DFT results

At the DFT-r2SCAN level, Cd4ZnS5 in R3m shows a max. EO coefficient rij of 3.69 pm/V, a maximum n³r of 48.4 pm/V and a maximum n³r/ε with ε along the applied field of 5.43 pm/V. According to DFT-r2SCAN, LiMgAs in No. 216 has a max. EO coefficient rij of 2.08 pm/V, a maximum n³r of 36.9 pm/V, a maximum n³r/ε with ε along the applied field of 3.27 pm/V and a refractive index n of 2.61. According to r2SCAN and r2SCAN+rVV10, molybdenum ditelluride (MoTe₂) in No. 187 has a max. EO coefficient rij of 0.06 pm/V, a maximum n³r of 5.00 pm/V and a maximum n³r/ε with ε along the applied field of 0.25 pm/V. According to r2SCAN and r2SCAN+rVV10, MgHgTe2 in P-4m2 has a max. EO coefficient rij of 12.4 pm/V, a maximum n³r of 273 pm/V and a maximum n³r/ε with ε along the applied field of 19.7 pm/V. At the DFT-r2SCAN level, melilite-type La₂Be₂GeO₇ shows a max. EO coefficient rij of 0.34 pm/V, a maximum n³r of 2.35 pm/V and a maximum n³r/ε with ε along the applied field of 0.19 pm/V. According to DFT-r2SCAN, Na₂PtSe₂ in No. 36 has a max. EO coefficient rij of 3.55 pm/V, a maximum n³r of 72.7 pm/V and a maximum n³r/ε with ε along the applied field of 4.63 pm/V. At the DFT-r2SCAN level, Zn₃WN₄ in No. 31 shows a max. EO coefficient rij of 1.83 pm/V, a maximum n³r of 31.1 pm/V and a maximum n³r/ε with ε along the applied field of 2.33 pm/V. According to DFT-r2SCAN, CaAl2O4 in P63 has a max. EO coefficient rij of 1.00 pm/V, a maximum n³r of 4.54 pm/V and a maximum n³r/ε with ε along the applied field of 0.54 pm/V. At the DFT-r2SCAN level, TeSO₄ in No. 9 shows a max. EO coefficient rij of 27.4 pm/V, a maximum n³r of 246 pm/V and a maximum n³r/ε with ε along the applied field of 13.0 pm/V. At the DFT-r2SCAN level, BeGeN₂ in No. 33 shows a max. EO coefficient rij of 0.63 pm/V, a maximum n³r of 7.11 pm/V and a maximum n³r/ε with ε along the applied field of 0.73 pm/V. According to DFT-r2SCAN, langasite (La₃Ga₅SiO₁₄) in No. 143 has a max. EO coefficient rij of 7.80 pm/V, a maximum n³r of 55.6 pm/V and a maximum n³r/ε with ε along the applied field of 2.02 pm/V. At the DFT-r2SCAN level, Rb2LiAsO4 in Cmc21 shows a max. EO coefficient rij of 1.80 pm/V, a maximum n³r of 7.36 pm/V and a maximum n³r/ε with ε along the applied field of 1.05 pm/V. At the DFT-r2SCAN level, Zn2OS in I-42d shows a max. EO coefficient rij of 0.66 pm/V, a maximum n³r of 7.75 pm/V and a maximum n³r/ε with ε along the applied field of 0.80 pm/V. According to DFT-r2SCAN, GaSb₃(PO₄)₆ in No. 146 has a max. EO coefficient rij of 0.20 pm/V, a maximum n³r of 0.93 pm/V and a maximum n³r/ε with ε along the applied field of 0.14 pm/V. According to DFT-r2SCAN, BaS₃O₉ in No. 4 has a max. EO coefficient rij of 2.92 pm/V, a maximum n³r of 11.1 pm/V and a maximum n³r/ε with ε along the applied field of 1.86 pm/V. At the DFT-r2SCAN level, Na₃Y(CO₃)₃ in No. 40 shows a max. EO coefficient rij of 3.28 pm/V, a maximum n³r of 12.3 pm/V and a maximum n³r/ε with ε along the applied field of 1.80 pm/V. According to DFT-r2SCAN, 4H-zinc selenide in No. 186 has a max. EO coefficient rij of 2.76 pm/V, a maximum n³r of 44.5 pm/V and a maximum n³r/ε with ε along the applied field of 4.67 pm/V. According to DFT-r2SCAN, stannite-type CuZn₂GaSe₄ has a max. EO coefficient rij of 2.94 pm/V, a maximum n³r of 62.6 pm/V and a maximum n³r/ε with ε along the applied field of 6.01 pm/V. At the DFT-r2SCAN level, Zn2GaPN4 in I-4 shows a max. EO coefficient rij of 0.71 pm/V, a maximum n³r of 8.22 pm/V and a maximum n³r/ε with ε along the applied field of 0.82 pm/V. At the r2SCAN and r2SCAN+rVV10 level, ordered In₀.₅Al₀.₅Sb in No. 160 shows a max. EO coefficient rij of 4.02 pm/V, a maximum n³r of 169 pm/V and a maximum n³r/ε with ε along the applied field of 12.4 pm/V. At the DFT-r2SCAN level, ordered CdSn₀.₅Si₀.₅P₂ in No. 82 shows a max. EO coefficient rij of 4.41 pm/V, a maximum n³r of 141 pm/V and a maximum n³r/ε with ε along the applied field of 11.0 pm/V. According to DFT-r2SCAN, ScGeTaO₆ in No. 102 has a max. EO coefficient rij of 4.76 pm/V, a maximum n³r of 52.0 pm/V and a maximum n³r/ε with ε along the applied field of 2.51 pm/V. According to DFT-r2SCAN, Mg₂ZnP₂ in No. 156 has a max. EO coefficient rij of 1.19 pm/V, a maximum n³r of 33.3 pm/V and a maximum n³r/ε with ε along the applied field of 1.48 pm/V. According to DFT-r2SCAN, SrZnOTe in No. 186 has a max. EO coefficient rij of 2.84 pm/V, a maximum n³r of 27.3 pm/V and a maximum n³r/ε with ε along the applied field of 2.79 pm/V. At the r2SCAN and r2SCAN+rVV10 level, Ba₄SbPO in No. 107 shows a max. EO coefficient rij of 5.45 pm/V, a maximum n³r of 109 pm/V and a maximum n³r/ε with ε along the applied field of 6.68 pm/V. At the DFT-r2SCAN level, ordered Mg₀.₅Hg₀.₅S in No. 160 shows a max. EO coefficient rij of 9.81 pm/V, a maximum n³r of 142 pm/V and a maximum n³r/ε with ε along the applied field of 11.5 pm/V. According to r2SCAN and r2SCAN+rVV10, rhombohedral cesium germanium chloride in No. 160 has a max. EO coefficient rij of 27.5 pm/V, a maximum n³r of 212 pm/V and a maximum n³r/ε with ε along the applied field of 18.9 pm/V. According to DFT-r2SCAN, Sr₂SeO₅ in No. 107 has a max. EO coefficient rij of 2.10 pm/V, a maximum n³r of 11.0 pm/V and a maximum n³r/ε with ε along the applied field of 1.07 pm/V.